- HfMnSi2 in Pbam: DFT-r2SCAN magnetic moment 0.00 μB/formula unit
- Br6 Po1 Rb2 in Fm-3m, No. 225: r2SCAN+rVV10 magnetic moment 0.00 μB/formula unit
- Heusler Cu2MnIn: DFT-r2SCAN magnetic moment 4.05 μB/formula unit
- B1 Ba2 Br1 O3 in P-3m1, No. 164: DFT-r2SCAN magnetic moment 0.00 μB/formula unit
- Fe2 Si1 V1 in Ama2, No. 40: DFT-r2SCAN magnetic moment 3.67 μB/formula unit
- Ge3 Sb2 Se6 in P3m1, No. 156: r2SCAN+D4 magnetic moment 0.00 μB/formula unit
- zirconium(II) bromide in Pmn2_1, No. 31: r2SCAN+rVV10 magnetic moment 0.00 μB/formula unit
- MnPtP in P-62m: DFT-PBE (remark: another spin order may be lower) magnetic moment 3.16 μB/formula unit
- VSSe in P3m1: DFT (LDA) (remark: doubtful) magnetic moment 0.00 μB/formula unit
- nickelous oxide in Cmcm, No. 63: r2SCAN+U magnetic moment 0.00 μB/formula unit
- Ge1 La1 Mn2 Si1 in I4mm, No. 107: PBEsol+SOC (remark: other calculations of this phase find no net moment) magnetic moment 3.51 μB/formula unit
- F4 Fe1 Ni1 in Cmmm, No. 65: r2SCAN+U magnetic moment 2.00 μB/formula unit